DFT results

r²SCAN+rVV10 run on wurtzite zinc sulfide (space group P6_3mc, no. 186) finished: net moment per formula unit = 0.00 μB
r²SCAN+U+rVV10 run on rubidium cobalt trichloride (space group P6_3/mmc, no. 194) finished: magnetic moment = 0.00 μB per formula unit